At the r2SCAN level, the praseodymium cobalt carbide PrCoC2 [Cc] shows a bulk modulus of 165 GPa.
According to r2SCAN+rVV10, the platinum titanium sulfide Pt2TiS6 [C2/m] has an electron mass (along b) of 0.24 m_e, an electron mass (at 3° from a) of 4.5 m_e and an electron mass (at 3° from the normal to the ab plane) of 40 m_e.
According to r2SCAN, V2WSi6 [C222] (+1% uniaxial strain along [001]) has a longest distance from W to its first shell of neighbours of 2.652 Å and a mean transverse strain of -0.214 %.
At the r2SCAN + spin-orbit coupling level, holes in Zn4SeS3 [P-43m] shows a Seebeck coefficient at 900 K (doping 1e+18 per cm³) of 726 μV/K, a Seebeck coefficient at 900 K (doping 1e+19 per cm³) of 528 μV/K, a Seebeck coefficient at 900 K (doping 1e+20 per cm³) of 334 μV/K and a Seebeck coefficient at 900 K (doping 1e+21 per cm³) of 160 μV/K.
According to r2SCAN, As1 Ba1 Nb1 O6 [P21/c] (remark: without LO-TO splitting) has a top optical phonon of 909 cm-1.
At the HSE06 level, Cs1 Li1 Si2 Te3 [R3c] shows a theoretical band gap of 2.1 eV.
According to r2SCAN, the silver silicide Ag5Si2 [Cmcm] has a density of 8.14 g/cm³, an energy above competing phases of 282 meV/atom, a cohesive energy of 3.10 eV/atom and a states at Fermi level of 0.36 per eV per atom.
According to HSE06 + spin-orbit coupling, electrons in the conduction band of sodium barium bismuth oxide NaBa3BiO6 [R-3c] has a Seebeck coefficient at 300 K (doping 1e+18 per cm³) of -416 μV/K, a Seebeck coefficient at 300 K (doping 1e+19 per cm³) of -225 μV/K, a Seebeck coefficient at 300 K (doping 1e+20 per cm³) of -76 μV/K and a Seebeck coefficient at 300 K (doping 1e+21 per cm³) of -16 μV/K.
At the r2SCAN+rVV10 level, Au2InGaTe4 [I-42m] shows a nearest neighbours (Ga–Te) of 2.65 Å, a nearest neighbours (Au–Te) of 2.71 Å and a nearest neighbours (In–Te) of 2.84 Å.
According to r2SCAN, the (100) surface of TaPd [P4/nmm] (ending in TaPd over TaPd) has a work function of 4.0 eV.
According to r2SCAN, B1 Be2 N1 [R-3m] has an energy of formation of -0.7 eV/atom.
According to HSE06, V2Sn [I4/mmm] (remark: without LO-TO splitting) has a top optical phonon of 276 cm-1.
At the r2SCAN level, a Ge atom occupying a Si site in amorphous ZrSiO4 (averaged over sites) (remark: the same calculation in HSE06 failed its lab check; a learned potential made the glass) shows a transition level above valence band (+1/0) of 0.10 eV, a transition level above valence band (0/-1) of 4.11 eV, a transition level above valence band (-1/-2) of 2.58 eV and a transition level above valence band (0/-2) of 3.35 eV.
According to PBEsol, LaYAgCu intermetallic [P4mm] has a theoretical band gap of 0.0 eV.
At the r2SCAN level, the scandium molybdenum boride Sc2MoB6 [P6/mmm] (remark: metallic, and in good metals electrons carry most of the heat) shows an electronic thermal conductivity by Wiedemann Franz at 300 K of 52 W/(m K), a bulk over shear modulus of 1.01, a longitudinal sound speed of 10.5 km/s, a transverse sound speed of 6.83 km/s, a mean sound speed of 7.48 km/s, a Debye temperature of 1058 K and a minimum lattice thermal conductivity of 3.0 W/(m K).
At the r2SCAN level, ScPtAl4 intermetallic [Cmcm] shows a resistivity times mean free path along worst axis of 46.2 ×10⁻¹⁶ Ω m².
According to PET-OMAD-S+D3(BJ) (machine-learned potential), double perovskite LiLa2NbO6 (under +3% shear between [001] and [010]) has a lowest optical phonon at the zone centre (negative if imaginary) of 76.80 cm⁻¹.
At the HSE06+BSE level, carbon disulfide (CS2) [Cmce] shows a binding energy of the lowest direct exciton of 2.844 eV and an energy of the lowest bright exciton of 3.430 eV.
According to HSE06+D3(BJ), gray arsenic (-2% axial strain in the [11-20] direction) has a density of states within about 0.2 eV of the Fermi level of 0.038 states/eV per atom, an energy relative to the unstrained cell of 2.777 meV/atom and a uniaxial stress, positive in tension of -2.287 GPa.
At the MACE-MPA-0 (machine-learned potential) level, ordered Mg0.25Cd0.25Hg0.5S [Pm] shows a transverse speed of sound in a polycrystal of 1.667 km/s and an elastic Debye temperature of 189.0 K.
At the HSE06 level, Sc3Zr intermetallic [P-6m2] shows a density of states within about 0.2 eV of the Fermi level of 1.524 states/eV per atom and a mean Fermi velocity of 2.289 10⁵ m/s.
According to r2SCAN, Ga3 O7 P1 [R3m] has an electron density of states mass of 0.36 m_e, an effective density of conduction states at 300 K of 5.4e+18 per cm³, a distance to the next conduction band of 4.04 eV, a hole mass of 3.5 m_e, a hole density of states mass of 8.9 m_e and an effective density of valence states at 300 K of 6.7e+20 per cm³.
At the HSE06 level, C4H16Cl2N8NiS4 [I4] shows a theoretical least direct gap of 3.72 eV.
At the LDA level, the iron ruthenium antimonide FeRu6Sb [P4/mmm] shows a density of states within about 0.2 eV of the Fermi level of 1.097 states/eV per atom.
At the r2SCAN + spin-orbit coupling level, free holes in Ga1 Ge1 P1 Sr2 [P21/m] (remark: The undoped crystal's own electrons and holes change the coefficient by 10 μV/K or more up to 10¹⁸ per cm³ at 300 K, up to 10¹⁹ at 600 K and up to 10²⁰ at 900 K, and the second set's often at heavier doping and lower temperature too. Those values hang on the gap, and on giving electrons and holes the same relaxation time. r2SCAN usually makes a gap too narrow. HSE06 gives these bands a gap of 0.39 eV) shows a Seebeck coefficient at 300 K (doping 1e+18 per cm³) of 181 μV/K, a Seebeck coefficient at 300 K (doping 1e+19 per cm³) of 183 μV/K and a Seebeck coefficient at 300 K (doping 1e+20 per cm³) of 62 μV/K.
According to r2SCAN, As2 Ba2 O8 Pd1 [C2/m] has an elastic constant (C46) of 7.1 GPa.
According to r2SCAN, ilmenite-type magnesium metastannate [R-3] has an energy of formation of -2.3 eV/atom.
At the r2SCAN+rVV10 level, ordered Rb1.5Li0.5NpS3 [C2/m] shows an electrons per atom (filled shells, Rb 4p) of 6.0, a band centre from the valence band top (filled shells, Rb 4p) of -10.64 eV, an electrons per atom (filled shells, Np 6d) of 2.3, an electrons per atom (filled shells, Np 5f) of 3.9, a band centre from the valence band top (filled shells, Np 5f) of -0.69 eV and an electrons per atom (filled shells, S 3p) of 4.8.
At the HSE06 level, Ga2 Se2 Te2 Zn1 [C2] shows a theoretical band gap of 1.7 eV.
At the r2SCAN+rVV10 level, the barium magnesium bismuth antimonide Ba2MgBiSb [Cmc21] (absolute temperature 300 K) shows a lattice thermal conductivity (a) of 2.1 W/(m K), a lattice thermal conductivity (b) of 1.1 W/(m K) and a lattice thermal conductivity (c) of 1.5 W/(m K).
According to r2SCAN+rVV10, Ba2CeCu2Se5 [C2/m] has a mean Bader charge (Ba) of 1.44 e, a mean Bader charge (Ce) of 1.80 e, a mean Bader charge (Cu) of 0.36 e and a mean Bader charge (Se) of -1.08 e.
At the r2SCAN+rVV10 level, Fe(110) on AlF3(11−20) (rhombohedral trifluoride structure) (remark: this method failed a lab check: a work of adhesion's change between two substrates) shows a work of separation of 0.59 J/m², a work of adhesion (at most twice the metal's surface energy) of 0.59 J/m² and a contact angle of 142 degrees.